| formula | space group | functional | remark | result |
|---|---|---|---|---|
| Ga₂SbAs | Cm | MACE-MPA-0 (machine-learned potential) | - | cell volume V (16 atoms) 427.8 Å³; volume per atom 26.73 Å³ |
| CdZn₃Se₄ (cadmium zinc selenide) | Pmm2 | Stillinger-Weber (force field) | - | volume of the conventional unit cell 191.4 Å³; number of formula units Z 1; volume per atom 23.93 Å³ |
| Tl₂SeCl₄ | P4/mmm | r²SCAN+rVV10 | - | volume of the conventional unit cell (Z = 1) 211.9 Å³ |
| In3PSb2 | Cmcm | GGA-PBE | doubtful: the cells may differ in a second way, such as a distortion that only some of them made, so their differences needn't come from the stated change | volume of the conventional unit cell (Z = 4) 631.7 Å³; volume per atom 26.32 Å³ |
| Hf₂Cu₂PbSiAs₂ | P-4m2 | PET-OMat-S (machine-learned potential) | - | conventional cell volume 140.5 Å³; number of atoms in the cell 8 |
| TlCoAsO₄ | C2/c | PBE+U | - | cell volume 1022 Å³; number of formula units Z 8 |
| LaPtGe₂Si | I4mm | rev-vdW-DF2 | - | unit cell volume (10 atoms) 201.6 Å³; volume per atom 20.16 Å³ |
| BiNbReO₆ (bismuth niobium rhenium oxide) | P2₁/c | HSE | - | unit cell volume 448.9 Å³; number of atoms in the cell 36 |
| BaZrNbSe₅ (barium zirconium niobium selenide) | P-1 | r²SCAN+rVV10 | - | conventional cell volume 1679 Å³; number of formula units Z 8 |
| La3SbO6 | Cmc21 | HSE | - | unit cell volume (40 atoms) 692.0 Å³ |
| SnP₂Se₃S₃ | R3 | r²SCAN+rVV10 | - | volume of the unit cell (hexagonal axes, Z = 3) 661.2 Å³ |
| NaGaTe₂ (sodium gallium telluride) | I4/mcm | PET-MAD-S 1.6 (machine-learned potential) | - | volume of the conventional unit cell 463.7 Å³; number of formula units Z 4 |
| Li₂Pd₅H₃ (lithium palladium hydride) | I4/mmm | r²SCAN | - | unit-cell volume (20 atoms) 216.2 Å³ |
| BiCdO₂I | P2₁/m | HSE | - | cell volume 234.8 Å³; number of atoms in the cell 10 |
| MnPtF₆ (manganese platinum fluoride) | R-3 | GGA-PBEsol | - | volume of the conventional unit cell (hexagonal axes, 24 atoms) 332.3 Å³; volume per atom 13.84 Å³ |
| VIr₂NbO₈ (vanadium iridium niobium oxide) | Imm2 | LDA | - | unit cell volume (Z = 2) 251.1 Å³ |
| LaPdIn2Si | Imm2 | TM | - | cell volume V 215.5 Å³; number of formula units Z 2 |
| C5H13ClN2O2S | P21/m | r²SCAN+rVV10 | - | unit-cell volume 418.1 Å³; number of atoms in the cell 48 |
| D03 Mg₃La | - | GGA-PBE | - | unit cell volume (16 atoms) 422.3 Å³ |
| MgSiO3 post-perovskite | Cmcm | PET-OMat-S (machine-learned potential) | - | volume of the unit cell 168.3 Å³; number of atoms in the cell 20 |
| Cd3HgTe4 | R3m | r²SCAN | - | cell volume V (hexagonal axes, 24 atoms) 849.5 Å³ |
| LaScTi₂O₆ (lanthanum scandium titanium oxide) | R3 | MACE-MPA-0 (machine-learned potential) | - | unit cell volume (hexagonal axes) 364.7 Å³; number of atoms in the cell 30 |
| cubic Rb₂Te | - | GGA-PBE | - | cell volume 633.8 Å³; number of atoms in the cell 12 |
| TaNiAl₂ intermetallic | I-4m2 | GGA-PBE | - | unit cell volume (8 atoms) 118.4 Å³ |